Computed values

Within r2SCAN+U, Bi2Ca3Te6 [No. 166] is found to have a formation energy per atom of -1.2 eV/atom.

Pd4Cu3Ag [P4/mmm] was studied in DFT-r2SCAN, where its ratio of absorption cross-section to particle volume for a small sphere suspended in water at wavelengths of 400 to 700 nm equals 20 μm²/μm³ and its ratio of absorption cross-section to particle volume for a small sphere suspended in water at wavelengths of 700 to 1350 nm equals 5.3 μm²/μm³.

CuHoSi [No. 194] was studied in DFT-r2SCAN, where its average Bader volume per Ho atom equals 15.9 Å³, its average Bader volume per Cu atom equals 16.5 Å³ and its average Bader volume per Si atom equals 22.1 Å³.

Within r2SCAN+U, RuTi23O48 [No. 8] is found to have a shear modulus G of 66 GPa and a modulus of elasticity in tension of 179 GPa.

Within r2SCAN+rVV10, BiSn4Sb3 [No. 221] is found to have an imaginary part of the interband dielectric function at 0.5 eV of 6.7, an imaginary part of the interband dielectric function at 0.75 eV of 27, an imaginary part of the interband dielectric function at 1 eV of 113, an imaginary part of the interband dielectric function at 1.25 eV of 57, an imaginary part of the interband dielectric function at 1.5 eV of 50 and an imaginary part of the interband dielectric function at 2 eV of 19.

Within DFT-PBEsol, Al3Ru4Mo [No. 123] is found to have a min. optical phonon freq. at Γ (imag. as negative) of 141.2 cm^-1, a ρph(300 K) in the ab plane of 12.15 μΩ-cm, a c-axis resistivity due to electron-phonon scattering at 300 K of 16.61 μΩ-cm, an EPC constant λ of 0.223 and an electronic mean free path at T = 300 K of 14.03 nm.

Within DFT-r2SCAN, Sr2MgZn6 [P-3m1] is found to have a ratio of absorption cross-section to particle volume for a small sphere suspended in water at wavelengths of 400 to 700 nm of 19 μm²/μm³ and a ratio of absorption cross-section to particle volume for a small sphere suspended in water at wavelengths of 700 to 1350 nm of 2.8 μm²/μm³.

Within r2SCAN with HSE06 band edges, Cd_{i} in CdMg5O6 [No. 12] is found to have a number of unpaired spins in charge state +2 of 0.00, a number of unpaired spins in charge state +1 of 1 and a number of unpaired spins in charge state 0 of 0.00.

Ni6SnSi [P4/mmm] was studied in DFT-r2SCAN (remark: the magnetic order is undecided), where its magnetic moment per atom equals 0.0 μB/atom.

Holes in IOF3 [P212121] was studied in r2SCAN+SOC, where its thermopower at 600 K for a doping level of 1e+18 cm⁻³ equals 676 uV/K, its thermopower at 600 K for a doping level of 1e+19 cm⁻³ equals 478 uV/K, its thermopower at 600 K for a doping level of 1e+20 cm⁻³ equals 283 uV/K and its thermopower at 600 K for a doping level of 1e+21 cm⁻³ equals 115 uV/K.

BaAg2MgV2O8 [P-3] was studied in DFT-r2SCAN, where its computed band gap equals 3.3 eV.

MoYN3 [No. 11] was studied in r2SCAN shifted to the HSE06 gap, where its computed onset energy in excess of the band gap Eg equals 0.13 eV, its energy at which direct absorption first reaches 10 per micrometre equals 2.74 eV, its 589 nm absorption coefficient due to k-conserving transitions equals 0.00 per μm and its ideal solar conversion efficiency of a 0.5 micron thick PV cell without phonon-assisted absorption equals 14.0 %.

Ag16Ga8AlB7O32 [I-4] was studied in r2SCANh, where its computed band gap equals 1.8 eV.

Within DFT (LDA), CeSeF [No. 194] is found to have a magnetic moment per atom of 0.3 μB/atom.

WZn8P8Se7S16 [No. 8] was studied in r2SCAN+D4, where its density ρ equals 3.98 g cm⁻³ and its decomposition energy ΔEd (compound minus competing phases) equals 184 meV per atom.

Sr vacancy in SrCaNF [R3m] was studied in r2SCAN with HSE06 band edges, where its ZPL energy for electron capture by the -1 charge state equals 1.67 eV, its reorganization energy for electron capture by the q = -1 defect equals 0.66 eV, its mean energy of the phonons coupled to electron capture by a center of charge -1 equals 40 meV, its Huang–Rhys factor S (lower bound, electron capture, q = -1) equals 16.3, its classical electron capture barrier for charge state -1 equals 0.39 eV and its emission maximum assuming radiative electron capture by a center of charge -1 equals 1.01 eV.

Within DFT-r2SCAN, Rh15Y5B4 [No. 123] is found to have a plasma frequency of 3.07 eV, an rms electron group velocity at EF of 2.72 ×10⁵ m/s, a ρ0λ product of 15.4 ×10⁻¹⁶ Ω m², a lowest free-carrier plasma energy of 2.13 eV, a highest plasma frequency ωp in any direction of 3.44 eV and a ρλ product along the best axis of 12.1 ×10⁻¹⁶ Ω m².

Within DFT-r2SCAN, Ag4Ba3Ge4 [No. 71] is found to have a spectral position of the reflectivity minimum of 510 nm and a R at the reflectance dip of 35 %.

W_{Nb} in a sheet of Nb3Br8 (triniobium octabromide) (substituted fraction x = 1/9) was studied in DFT-r2SCAN, where its cell parameter a equals 7.101 Å, its z_max − z_min of the atomic positions equals 3.820 Å, its average bond length at the dopant site (8 nearest neighbors) equals 2.655 Å and its change in the in-plane area per atom equals -0.818 %.

SrV2F6 [P-31m] was studied in r2SCAN+SOC, where its orbital contribution to the V magnetic moment with spins oriented along the c axis equals -0.026 μ_B and its V orbital magnetic moment (spin quantization axis along [1 −1 0]) equals -0.025 μ_B.

Holes in TlSn2Br5 [I4/mcm] was studied in r2SCAN+SOC, where its thermopower at 900 K for a doping level of 1e+18 cm⁻³ equals 775 uV/K, its thermopower at 900 K for a doping level of 1e+19 cm⁻³ equals 577 uV/K, its thermopower at 900 K for a doping level of 1e+20 cm⁻³ equals 379 uV/K and its thermopower at 900 K for a doping level of 1e+21 cm⁻³ equals 182 uV/K.

A neutral O vacancy (next to 1 Li and 1 Nb) in LiBa3Nb2O9 [P-3m1] (30-atom cell) was studied in DFT-r2SCAN, where its average outward displacement of the defect's nearest neighbors equals 0.276 Å and its maximum host-atom displacement Δr_max equals 0.447 Å.

Electrons in CdCu2SiSeS3 [No. 8] was studied in r2SCAN+SOC, where its maximum PF/τ at 600 K with a Seebeck coefficient of at least 100 μV/K in magnitude equals 4.8 ×10¹⁰ W/(m K² s) and its maximum PF/τ at 900 K with a Seebeck coefficient of at least 100 μV/K in magnitude equals 9.6 ×10¹⁰ W/(m K² s).

Cl_{i} in ferroelectric lithium tantalate [No. 161] (at the allowed chemical potentials that minimize its formation energy) was studied in r2SCAN with HSE06 band edges, where its ΔHf (EF = E_VBM + Eg/2) equals 5.50 eV.

Within DFT (LDA), Al8P7As [No. 216] is found to have an electron effective mass m* of 0.31 mₑ.

C7H9ClN4O2 [No. 2] was studied in r2SCAN+rVV10, where its electron m* at 10° relative to the a–b plane normal equals 3.8 mₑ, its electron effective mass me* at 13° to [1−10] equals 20 mₑ and its CB effective mass me* at 23° from the a* direction equals 25 mₑ.

Within DFT-r2SCAN, Ga3Nb2Zr4N3 [No. 15] is found to have a zirconium 4d density of states at the Fermi energy per eV per zirconium atom of 0.59, a niobium 4d density of states at the Fermi energy per eV per niobium atom of 0.87, a gallium 4s density of states at the Fermi energy per eV per gallium atom of 0.019, a gallium 4p density of states at the Fermi energy per eV per gallium atom of 0.20 and a nitrogen 2p density of states at the Fermi energy per eV per nitrogen atom of 0.097.

Within r2SCAN+SOC, Hg4TeS3 [No. 31] (remark: The undoped crystal's own electrons and holes change the coefficient by 10 μV/K or more up to 10¹⁹ per cm³ at 300 K, up to 10²⁰ at 600 K and up to 10²⁰ at 900 K, and the second set's often at heavier doping and lower temperature too. Those values, of which some even have their sign reversed, hang on the gap, and on giving electrons and holes the same relaxation time. r2SCAN usually makes a gap too narrow) is found to have an undoped c-axis Seebeck coefficient at 300 K of -92 uV/K, an undoped c-axis Seebeck coefficient at 600 K of -83 uV/K and an undoped c-axis Seebeck coefficient at 900 K of -79 uV/K.

Within r2SCAN+rVV10, SnCdCs2Te4 [No. 121] is found to have an electron effective mass in the ab plane of 0.40 mₑ and an electron effective mass me* along the c direction of 0.48 mₑ.

Within DFT-r2SCAN, Sc5MgAs6 [C2/m] is found to have an average net Bader charge per Sc atom of 1.68 e, an average net Bader charge per Mg atom of 1.66 e and an average net Bader charge per As atom of -1.68 e.

Ba2AuGe [P21/m] was studied in DFT-r2SCAN, where its Ge 4p orbital occupancy per atom equals 4.0 and its occupied Ge 4p band center relative to the Fermi level equals -1.55 eV.

Within DFT-r2SCAN, a nearest-neighbor Cl_{O}–Li_{Zn} pair in wurtzite zinc oxide (remark: Li_Zn probably holds its hole too weakly here) is found to have a binding energy of the complex (Cl_{O}¹⁺ + Li_{Zn}¹⁻ ⇌ (Cl_{O}-Li_{Zn})⁰, energy cost of separating the pair) of 0.85 eV.